1. boron carbide (P2₁/m, No. 11): r²SCAN+rVV10 magnetic moment per atom 0.00 μB per atom
2. PdSi9 (R-3m): DFT-r2SCAN magnetic moment per atom 0.00 μB per atom
3. Co1 Cu2 S4 Si1 (Pc, No. 7): r²SCAN+rVV10 (remark: not the ground state) magnetic moment per atom 0.38 μB per atom
4. S2 Sb1 (P3̄m1, No. 164): rev-vdW-DF2 magnetic moment per atom 0.00 μB per atom
5. ZrMoN2 (Pnma): DFT-HSE06 magnetic moment per atom 0.00 μB per atom
6. plutonium technetium nitride Pu₂TcN₃ (Immm, No. 71): DFT-r2SCAN magnetic moment per atom 0.00 μB per atom
7. magnesium ruthenium cobalt germanide MgRuCoGe (F4̄3m, No. 216), (110) face, d_slab = 6.3 Å: DFT-r2SCAN (remark: doubtful: the cells may be in different spin or electronic states, so their differences needn't come from the stated change) magnetic moment per atom 0.32 μB per atom
8. SrZn2Ga2N4 (P4/m): DFT-r2SCAN magnetic moment per atom 0.00 μB per atom
9. C14 Laves phase KNa₂: DFT-r2SCAN magnetic moment per atom 0.00 μB per atom
10. Li2Ba3(O2)4 (P-1): DFT-HSE06 magnetic moment per atom 0.00 μB per atom
11. rubidium titanium chloride Rb₂TiCl₄ (I4/mmm, No. 139): r²SCAN+U+rVV10 magnetic moment per atom 0.00 μB per atom
12. nickel metasilicate (R3̄, No. 148): PBEsol+U+SOC magnetic moment per atom 0.40 μB per atom
13. barium tantalum oxide BaTa₆O₁₆ (Amm2, No. 38): DFT-r2SCAN magnetic moment per atom 0.00 μB per atom
14. cesium gadolinium oxide CsGdO₂ (P6₃/mmc, No. 194): r²SCAN+SOC magnetic moment per atom 1.74 μB per atom
15. ordered Cd₀.₂₅Zn₀.₇₅Se (P4̄3m, No. 215): r²SCAN+rVV10 magnetic moment per atom 0.00 μB per atom
16. CaAl2O4 (P21/c): DFT-r2SCAN magnetic moment per atom 0.00 μB per atom
17. ScCrO3 (Pnma): r²SCAN+U magnetic moment per atom 0.00 μB per atom
18. titanium vanadium oxide TiVO₄ (Pmc2₁, No. 26), +1.5% biaxial strain parallel to (001), zero out-of-plane strain: DFT-PBEsol magnetic moment per atom 0.17 μB per atom
19. Sr2FeInO5 (Cmc21): r²SCAN+U magnetic moment per atom 0.00 μB per atom
20. Sc-Ti-Mn compound ScTiMn₄ (F4̄3m, No. 216): DFT-HSE06 (remark: doubtful) magnetic moment per atom 0.61 μB per atom
21. gold zirconium titanium nitride Au₂Zr₆Ti₃N₈ (P6₃/mmc, No. 194): DFT-r2SCAN magnetic moment per atom 0.00 μB per atom
22. Ni-Cu compound Ni₃Cu (P6̄m2, No. 187): DFT-r2SCAN magnetic moment per atom 0.00 μB per atom
23. zinc oxide Zn₅O₄ (P4̄m2, No. 115): DFT-r2SCAN magnetic moment per atom 0.00 μB per atom
24. Co-Ni-Cu compound Co₂NiCu (R3m, No. 160), (112̄0) face, d_slab = 7.4 Å: DFT-HSE06 magnetic moment per atom 1.21 μB per atom
25. Nb2Fe21B6 (Fm-3m): DFT-r2SCAN magnetic moment per atom 1.62 μB per atom
26. Ge1 Li1 S2 (P1̄, No. 2): DFT-r2SCAN magnetic moment per atom 0.00 μB per atom
27. La-Co-Pd-Ga compound LaCoPd₂Ga₄ (R3̄m, No. 166): DFT-r2SCAN magnetic moment per atom 0.00 μB per atom
28. cobalt iron rhodium selenide CoFeRhSe₄ (P4₁22, No. 91): DFT-r2SCAN magnetic moment per atom 0.00 μB per atom
29. nickel platinum oxide Ni₃PtO₆ (R3, No. 146): r²SCAN+U magnetic moment per atom 0.40 μB per atom
30. Ni4In (Imma): r²SCAN-L magnetic moment per atom 0.22 μB per atom
31. Cr-Fe-Pt compound CrFePt₆ (P4/mmm, No. 123), (110) biaxial strain, ε = -0.8%: DFT-PBEsol magnetic moment per atom 0.89 μB per atom
32. cesium sulfide CsS (Cm, No. 8): DFT-r2SCAN magnetic moment per atom 0.00 μB per atom